At the r²SCAN+rVV10 with HSE06 band edges level, a Nb<sub>5</sub>N<sub>6</sub>(10-10)/SrMoO<sub>4</sub>(001) Schottky contact (remark: this method failed a lab check: a barrier's change between two metals on one substrate) shows an E<sub>c</sub> − E<sub>F</sub> at the interface of 0.71 eV and an E<sub>F</sub> − E<sub>v</sub> at the interface of 4.47 eV.
According to DFT (LDA), triclinic Zn<sub>2</sub>HgS<sub>3</sub> (P1) has an orientationally averaged effective hole mass (harmonic average) of 0.528 mₑ.
According to hybrid DFT (HSE06), InGeSe (R-3m) has a calculated bandgap energy of 0.57 eV.
At the DFT-PBEsol level, V<sub>P</sub><sup>×</sup> (site 3 of 4) in orthorhombic Al<sub>4</sub>P<sub>3</sub>As (Amm2) (supercell size: 32 atoms) (remark: doubtful: the k-mesh, or the interpolation on it, may be too coarse) shows a net spin magnetisation per cell of 0.481 Bohr magnetons and a maximum local spin moment of 0.050 Bohr magnetons.
At the r²SCAN+rVV10 level, tetragonal Pb<sub>2</sub>RuO<sub>5</sub> (I4mm) shows a formation energy relative to the convex hull of 116 meV atom⁻¹, a cohesive energy of the solid of 4.51 eV per atom, a crystallographic density D<sub>x</sub> of 7.08 g/cm^3 and a formation energy with SOC of -1.052 eV per atom.
At the r²SCAN+D3(BJ) level, cubic Kr (Fm-3m) shows a ΔE vs. HCP of 0.01 meV atom⁻¹.
According to DFT (r2SCAN), orthorhombic RhVO<sub>4</sub> (Cmcm) has an electron band mass of 1.70 mₑ.
According to DFT (r2SCAN), VGe (Cmcm) has a logarithmic volume derivative of the magnetic moment of 5.54 and a bulk modulus of elasticity of 118 GPa.
At the hybrid DFT (HSE06) level, trigonal RhTeBr (P3m1) shows a calculated bandgap energy of 1.43 eV.
At the r²SCAN+U level, triclinic Pb<sub>3</sub>FeF<sub>9</sub>·H<sub>2</sub>O (P-1) shows a Fe-site V<sub>zz</sub> of 1.37 ×10²¹ V/m², a η<sub>Q</sub>(Fe) of 0.53, an O-site V<sub>zz</sub> of -12.9 ×10²¹ V/m², a η<sub>Q</sub>(O) of 0.85, an O NQCC (absolute value) of 8.00 MHz and a maximum oxygen nuclear quadrupole resonance (NQR) frequency of 2.17 MHz.
According to r²SCAN with hybrid band edges, the GaN/a-AlPO<sub>4</sub> interface (remark: a learned potential made the glass) has a valence band offset (barrier for holes from GaN into AlPO<sub>4</sub>) of 1.83 eV.
According to DFT (r2SCAN), the (10-11) surface of YIr3 (R-3m) (ending in half a plane of Y over Ir) has a displacement of surface yttrium atoms away from the middle of the slab of -0.42 angstrom.